r2SCAN+rVV10 gives calcium yttrium telluride (CaY2Te4) (C2/m) a cell volume V of 481.9 Å³, a number of formula units Z of 2 and a volume per atom of 34.42 Å³.
GGA-PBEsol gives NaSbTe2 (P4/mmm) a unit cell volume of 117.1 Å³ and a number of formula units Z of 1.
SCAN gives A15 Nb3Al (Pm-3n) a cell volume (8 atoms) of 138.5 Å³.
r²SCAN gives Y3CuGa3Sn2 intermetallic (P-62m) a conventional cell volume of 196.7 Å³ and a number of formula units Z of 1.
SevenNet-0 (machine-learned potential) gives SrMn2Bi2 intermetallic (P-3m1) (remark: not the ground state) a unit cell volume of 152.4 Å³, a number of atoms in the cell of 5 and a volume per atom of 30.48 Å³.
r²SCAN predicts that copper aluminum oxide (CuAlO2) (I-42d) has a volume of the conventional unit cell of 174.7 Å³, a number of atoms in the cell of 16 and a volume per atom of 10.92 Å³.
GGA-PBE predicts that CeB3C (P4/mbm) has a unit cell volume of 196.0 Å³, a number of formula units Z of 4 and a volume per atom of 9.800 Å³.
r²SCAN gives SrAg2GeSe4 (I222) a unit cell volume of 412.2 Å³ and a number of formula units Z of 2.
r2SCAN+rVV10 predicts that B2Te3 (Imm2) has a unit cell volume (Z = 2) of 224.3 Å³.
r2SCAN+rVV10 predicts that HfZrFe2Cu intermetallic (Cc) has a cell volume of 301.2 Å³, a number of atoms in the cell of 20 and a volume per atom of 15.06 Å³.
GGA-PBEsol predicts that LaYBi2 intermetallic (C2/m) has a volume of the conventional unit cell of 262.0 Å³, a number of formula units Z of 2 and a volume per atom of 32.75 Å³.
r²SCAN predicts that Al2CGe (P63/mmc) has a unit cell volume of 104.9 Å³, a number of formula units Z of 2 and a volume per atom of 13.11 Å³.